Q: What does r2SCAN give for chalcopyrite ZnGeAs2 (I-42d)?
A: The cell volume V is 360.8 Å³ and the number of formula units Z is 4.

Task: estimate the PET-OMat-S+D3(BJ) (machine-learned potential) result for Al2In2SbAs3 (Cm, monoclinic).
Answer: conventional cell volume 430.9 Å³ and number of formula units Z 2

Task: estimate the HSE06 result for AlGaInSc (Pmmm, orthorhombic).
Answer: cell volume V 75.81 Å³ and number of formula units Z 1

Task: estimate the PBEsol result for Co4CaSrGe4 (Cmmm, orthorhombic).
Answer: cell volume V 324.5 Å³ and number of formula units Z 2

Task: estimate the r2SCAN+rVV10 result for Tl2HoInI6 (R3).
Answer: conventional cell volume (hexagonal axes, 30 atoms) 1322 Å³

Task: estimate the HSE06 result for Ti4SnN2O (Amm2).
Answer: unit cell volume (Z = 2) 189.5 Å³

Task: estimate the LAK result for RhRuLaP2 (I-4m2, tetragonal).
Answer: unit-cell volume 185.4 Å³, number of formula units Z 2 and volume per atom 18.54 Å³

Q: What does LDA give for ZnHgMg2Se4 (I-42m, tetragonal)?
A: The unit cell volume is 400.3 Å³, the number of formula units Z is 2 and the volume per atom is 25.02 Å³.

Q: What does r2SCAN give for NaBeF3 (Pm-3m)?
A: The cell volume V is 43.30 Å³ and the number of formula units Z is 1.

Q: What does r2SCAN give for BaO2H2 (Pnma, orthorhombic)?
A: The volume of the unit cell is 279.4 Å³ and the number of atoms in the cell is 20.

Q: What does HSEsol give for LaYPtCu (Amm2)?
A: The volume of the unit cell (8 atoms) is 184.2 Å³.

Task: estimate the r2SCAN+rVV10 result for MgCu2GeTe4 (I-42m, tetragonal).
Answer: volume of the unit cell 448.3 Å³, number of formula units Z 2 and volume per atom 28.02 Å³

Task: estimate the r2SCAN result for PdNbGeSi (Pmn2_1, orthorhombic).
Answer: cell volume (Z = 2) 131.6 Å³

Task: estimate the SevenNet-l3i5 (machine-learned potential) result for Cs2MgCrH6 (P-3m1).
Answer: conventional cell volume 179.4 Å³ and number of formula units Z 1

Q: What does PET-OMat-S (machine-learned potential) give for La2Se3 (P-3m1)?
A: The unit cell volume is 152.5 Å³, the number of formula units Z is 1 and the volume per atom is 30.50 Å³.

Task: estimate the PBEsol result for AlTe (Fm-3m, cubic).
Answer: unit cell volume 193.8 Å³ and number of atoms in the cell 8

Task: estimate the r2SCAN+rVV10 result for MnLiP2S6 (C2/c, monoclinic).
Answer: unit-cell volume 836.0 Å³ and number of atoms in the cell 40

Q: What does r2SCAN give for HfSiO4 (P-6m2, hexagonal)?
A: The cell volume is 275.0 Å³ and the number of atoms in the cell is 12.

Task: estimate the PET-MAD-S 1.6+D3(BJ) (machine-learned potential) result for BiAs2Te3 (P-3m1, trigonal).
Answer: unit-cell volume (Z = 2) 351.5 Å³ and volume per atom 29.29 Å³

Q: What does HSE06+D3 give for BeCu2GeSe4 (I-4, tetragonal)?
A: The cell volume is 312.5 Å³, the number of atoms in the cell is 16 and the volume per atom is 19.53 Å³.

Task: estimate the MACE-MPA-0 (machine-learned potential) result for Pt3Th (P6_3/mmc, hexagonal).
Answer: unit-cell volume (8 atoms) 153.5 Å³

Task: estimate the r2SCAN result for SrOs2O6 (Pmma).
Answer: cell volume V (18 atoms) 229.7 Å³ and volume per atom 12.76 Å³

Task: estimate the HSE06 result for Ga2ZnZr (P4/mmm, tetragonal).
Answer: volume of the conventional unit cell (4 atoms) 66.63 Å³

Task: estimate the PET-OMat-S (machine-learned potential) result for Cu2Fe2TeO6 (C2/m).
Answer: conventional cell volume 265.1 Å³ and number of formula units Z 2

Q: What does PBE give for ZnKSb (P-6m2, hexagonal)?
A: The unit cell volume (3 atoms) is 98.17 Å³ and the volume per atom is 32.72 Å³.

Task: estimate the r2SCAN+rVV10 result for Al3NdC3 (R3m, rhombohedral).
Answer: conventional cell volume (hexagonal axes) 277.0 Å³ and number of formula units Z 3

Task: estimate the EAM (force field) result for FePd3Pt (Cm).
Answer: volume of the unit cell 139.7 Å³ and number of atoms in the cell 10

Task: estimate the r2SCAN result for CuPSe (Pmn21).
Answer: volume of the conventional unit cell 106.1 Å³ and number of formula units Z 2

Task: estimate the PBEsol result for CaMgO2 (P3m1, trigonal).
Answer: cell volume V (16 atoms) 233.7 Å³

Q: What does PBE give for LiCuS (P63/mmc)?
A: The conventional cell volume is 90.96 Å³ and the number of atoms in the cell is 6.

Q: What does LDA give for NbSbI (P3m1)?
A: The cell volume (3 atoms) is 76.40 Å³ and the volume per atom is 25.47 Å³.

Task: estimate the r2SCAN result for KRbSe (P4/nmm, tetragonal).
Answer: volume of the unit cell (Z = 2) 224.0 Å³ and volume per atom 37.34 Å³